When LaSc$_3$ in Cmmm, orthorhombic is calculated with r2SCAN (remark: without LO-TO splitting), the maximum zone-center phonon frequency (no LO-TO splitting) is 194 cm^-1.

We ran r2SCAN+rVV10 on Sn$_4$AsSeS$_2$ in P2/m, monoclinic and found that its mean Bader charge on tin atoms is 0.95 e, its mean Bader charge on arsenic atoms is -0.88 e, its mean Bader charge on selenium atoms is -0.90 e and its mean Bader charge on sulfur atoms is -1.01 e.

When a Na/InAlP$_2$(001) stack is calculated with r2SCAN with HSE06 band edges (remark: this method failed a lab check: a barrier's change between two contacts on one III–V crystal; this method failed a lab check: a barrier's change between two nitrides or other such compounds on Si or Ge), the electron barrier height is 0.94 eV and the hole barrier height is 1.29 eV.

When C$_{12}$H$_{16}$Br$_2$ in P2$_1$/c, monoclinic is calculated with r2SCAN+rVV10, the hull distance is 72 meV/atom, the cohesive energy E$_c$ is 4.54 eV per atom and the crystal density is 1.92 g/cc.

When Pd interstitial migration in rutile germania in P4$_2$/mnm, tetragonal (charge state 0) is calculated with HSE06, the migration energy barrier along the [0 0 1] direction is 0.24 eV.

When Li4UPu3S8 in R-3m is calculated with HSE06, the calculated band gap is 0.37 eV.

When NbVBr6 in P-31m is calculated with LAK (remark: doubtful: it includes the strain energy of another functional's geometry), the formation energy from the elements is -1.36 eV per atom.

When CaMgTi2O6 in R3 is calculated with r2SCAN, the elastic constant C$_{15}$ is 17.0 GPa.

We ran r2SCAN+rVV10 on a tetragonal MoO$_2$(001)/rhombohedral CdCN$_2$(01$\bar{1}$2) stack and found that its minimum atom–atom distance between film and substrate is 2.16 Å and its dipole-induced potential shift at the interface is 0.95 eV.

We ran HSE06 on a substitutional Li impurity at the Ca site in CaAgBi in P6$_3$mc, hexagonal and found that its (-1/0) thermodynamic transition level above the valence band edge is 0.00 eV and its (-1/0) thermodynamic transition level below the conduction band edge is 0.13 eV.

We ran r2SCAN on marcasite-type ruthenium diantimonide and found that its root-mean-square displacement of ruthenium atoms along a at 298 K is 0.057 Å, its rms displacement of Ru along the b axis at 298 K is 0.057 Å, its u$_{rms}$,∥c(Ru, 298 K) is 0.059 Å, its root-mean-square displacement of antimony atoms along a at 298 K is 0.063 Å, its rms displacement of Sb along the b axis at 298 K is 0.066 Å and its u$_{rms}$,∥c(Sb, 298 K) is 0.067 Å.

We ran HSE06 on C9H16O4 in C2/c and found that its calculated band gap is 6.97 eV.

We ran r2SCAN+SOC on holes in Na2PtO3 in Fddd and found that its maximum power factor per unit relaxation time (PF/τ) at room temperature is 11 ×10¹⁰ W/(m K² s), its maximum power factor per unit relaxation time (PF/τ) at 600 K is 13 ×10¹⁰ W/(m K² s) and its maximum power factor per unit relaxation time (PF/τ) at 900 K is 12 ×10¹⁰ W/(m K² s).

When p-type transport in silicon monoselenide in Cmc2$_1$, orthorhombic is calculated with r2SCAN+SOC (remark: The undoped crystal's own electrons and holes change the coefficient by 10 μV/K or more up to 10¹⁸ per cm³ at 600 K and up to 10¹⁹ at 900 K, and the second set's often at heavier doping and lower temperature too. Those values, of which some even have their sign reversed, hang on the gap, and on giving electrons and holes the same relaxation time. r2SCAN usually makes a gap too narrow. HSE06 gives these bands a gap of 1.01 eV), the S at carrier concentration 1e+18 cm⁻³ and T = 900 K is -44 μV K⁻¹, the S at carrier concentration 1e+19 cm⁻³ and T = 900 K is 363 μV K⁻¹, the S at carrier concentration 1e+20 cm⁻³ and T = 900 K is 268 μV K⁻¹ and the S at carrier concentration 1e+21 cm⁻³ and T = 900 K is 91 μV K⁻¹.

We ran PET-MAD-S 1.6 (machine-learned potential) on SrScF5 in P-1 (remark: without LO-TO splitting) and found that its maximum zone-center phonon frequency (no LO-TO splitting) is 512 cm^-1.

We ran r2SCAN with HSE06 band edges on V vacancy in SrSnV2O8 in C2/c (in the growth that favours it most) and found that its formation energy in the +3 charge state with the Fermi level at the valence band maximum is 2.30 eV, its formation energy in the +2 charge state with the Fermi level at the valence band maximum is 2.43 eV, its formation energy in the +1 charge state with the Fermi level at the valence band maximum is 3.99 eV, its formation energy in the 0 charge state with the Fermi level at the valence band maximum is 6.65 eV, its formation energy in the -1 charge state with the Fermi level at the valence band maximum is 9.56 eV and its formation energy in the -2 charge state with the Fermi level at the valence band maximum is 13.10 eV.

When KNa2Cl3 in P-3m1 is calculated with r2SCAN, the VB1–VB2 splitting is 0.00 eV.

When BaAg$_6$As$_2$ in P4/mmm, tetragonal is calculated with r2SCAN, the σ$_{abs}$/V for a small spherical nanoparticle in water at λ = 400–700 nm is 18 μm²/μm³ and the σ$_{abs}$/V for a small spherical nanoparticle in water at λ = 700–1350 nm is 8.9 μm²/μm³.

We ran PBEsol on LaNiRhSn2 in P4/nmm and found that its average volume per atom is 20.3 Å³/atom.

When ordered Zr$_{0.6}$Ti$_{0.4}$ in C2/c, monoclinic is calculated with r2SCAN, the titanium electric field gradient (V$_{zz}$) is -1.99 ×10²¹ V/m², the η$_Q$(Ti) is 0.78, the abs(C$_Q$) for Ti is 11.9 MHz and the position of the highest-frequency peak in the titanium NQR spectrum is 2.38 MHz.

When a substitutional Ba impurity at the Sr site in strontium selenite in P2$_1$/m, monoclinic (in the growth regime where the defect forms most readily) is calculated with r2SCAN with HSE06 band edges (remark: further charges may be stable), the formation energy with the Fermi level at midgap is 0.29 eV.

We ran optB88-vdW on Mo$_8$CP$_3$ in P422, tetragonal (remark: doubtful: it includes the strain energy of another functional's geometry) and found that its formation energy from the elements is -0.10 eV per atom.

When Y$_5$Bi$_4$S in I4/m, tetragonal is calculated with r2SCAN+rVV10, the real part of the dielectric function at 633 nm is 11 and the ε$_2$ at 633 nm is 11.

We ran r2SCAN+rVV10 on Pm-3m Ti3InN(110) on Cmcm LaRh(010) and found that its work of separation is 2.85 J/m2, its minimum atom–atom distance between film and substrate is 2.51 Å and its contact potential difference Φ(film) − Φ(substrate) is 0.564 eV.

When Ca$_2$Cu$_{15}$Zn$_2$ in R$\bar{3}$m, rhombohedral is calculated with r2SCAN, the σ$_{abs}$/V for a small spherical nanoparticle in water at λ = 400–700 nm is 22 μm²/μm³ and the σ$_{abs}$/V for a small spherical nanoparticle in water at λ = 700–1350 nm is 2.0 μm²/μm³.

We ran PBEsol on PuGe$_3$ in Pm$\bar{3}$m, cubic and found that its current-weighted MFP at room temperature is 3.4 nm and its unsigned degree of spin polarization of the electric current is 0.0 %.

We ran r2SCAN on HfCu$_2$Ag in Fm$\bar{3}$m, cubic and found that its plasma energy ħω_p is 5.18 eV, its rms Fermi velocity ⟨v_F²⟩^(1/2) is 5.40 ×10⁵ m/s and its electrical resistivity times electron MFP is 10.5 ×10⁻¹⁶ Ω m².

We ran r2SCAN on amorphous titanium niobium zirconium oxide (Ti$_{0.42}$Nb$_{0.32}$Zr$_{0.26}$O$_{2.16}$) (remark: a learned potential made the glass) and found that its ε$_s$ is 24.0.

We ran PBEsol on ordered HfAl$_{2.5}$Ga$_{0.5}$ in C222, orthorhombic and found that its density of states within about 0.4 eV of the Fermi energy is 0.341 states/eV per atom, its frequency of the highest optical mode at Γ in the computed cell is 347.9 cm^-1 and its mixing enthalpy with respect to I4/mmm HfGa$_3$ and I4/mmm HfAl$_3$ is 3.747 meV/atom.

When a substitutional Sr impurity at the Na site in beta-sodium tetrahydroborate in P4$_2$/nmc, tetragonal is calculated with HSE06, the (0/+1) thermodynamic transition level above the valence band edge is 6.56 eV, the (0/+1) thermodynamic transition level below the conduction band edge is 1.06 eV, the (-1/0) thermodynamic transition level above the valence band edge is 7.23 eV and the (-1/0) thermodynamic transition level below the conduction band edge is 0.39 eV.

We ran r2SCAN+rVV10 on a-Si$_{29.5}$N$_{54.9}$Al$_{15.6}$ (remark: a learned potential made the glass) and found that its harmonic lattice specific heat C$_V$ at 100 K is 0.167 J/g·K, its harmonic lattice specific heat C$_V$ at 150 K is 0.323 J/g·K, its harmonic lattice specific heat C$_V$ at 200 K is 0.471 J/g·K, its harmonic lattice specific heat C$_V$ at 250 K is 0.600 J/g·K, its harmonic lattice specific heat C$_V$ at room temperature is 0.708 J/g·K and its harmonic lattice specific heat C$_V$ at 400 K is 0.866 J/g·K.

When AgCdAlTe$_3$ in Cm, monoclinic is calculated with HSE06+SOC, the number density of carriers of each sign without doping at 600 K is 1.1e+14 per cm³ and the number density of carriers of each sign without doping at 900 K is 1.3e+16 per cm³.